{"compound": "P21/c La2Si2O7(011) on Fm-3m NiSi2(110)", "method": "r2SCAN+rVV10", "remark": "this method missed its lab check", "bulk static dielectric constant of the film material along the film normal": 11.3, "bulk high-frequency dielectric constant of the film material along the film normal": 3.26}